Calculated properties

Zn₂Sr₂O₂TeSe (P3m1); r2SCAN meta-GGA; formation energy: -1.91 eV/atom
Na₂Rb₃Cl₃F₂ (I4/mmm); r2SCAN+rVV10; nearest neighbours (Na–F): 2.29 Å; nearest neighbours (Na–Cl): 2.68 Å; nearest neighbours (Rb–Cl): 3.18 Å
Y₅SbBi₄ (I4/m), (1 0 0) face, 9.8 Å film; MACE-MPA-0 (machine-learned potential); surface energy: 0.71 J/m2
lanthanum gold tin telluride LaAuSnTe₃ (P2₁/m); r2SCAN+rVV10; mean electron effective mass: 0.31 m_e
intermetallic Sr₂Au₄Zn₃In (P-4m2); r2SCAN meta-GGA; field gradient Vzz (Sr): 1.47 ×10²¹ V/m²; field gradient's asymmetry (Sr): 0.12; quadrupole coupling size (Sr): 10.8 MHz; highest NQR line (Sr): 1.80 MHz; field gradient Vzz (In): -3.67 ×10²¹ V/m²; field gradient's asymmetry (In): 0.00
C₁₆H₁₄N₄O₅ (P-1); r2SCAN+rVV10; electron density of states mass: 3.4 m_e; effective density of conduction states at 300 K: 1.6e+20 per cm³; distance to the next conduction band: 0.03 eV; hole mass: 4.0 m_e; hole density of states mass: 4.0 m_e; effective density of valence states at 300 K: 2e+20 per cm³
MgZn2N2 (P-3m1), Li on Zn's site, in equilibrium with the phases into which the crystal would decompose; r2SCAN with HSE06 band edges; formation energy with Fermi level at valence band top (charge 0): 1.33 eV; formation energy with Fermi level at valence band top (charge -1): 1.34 eV
potassium magnesium tin sulfide K₂MgSn₂S₆ (C2/m); r2SCAN+rVV10; elastic constant (C11): 97.8 GPa; elastic constant (C12): 31.0 GPa; elastic constant (C13): 19.1 GPa; elastic constant (C22): 93.0 GPa; elastic constant (C23): 15.9 GPa; elastic constant (C33): 62.5 GPa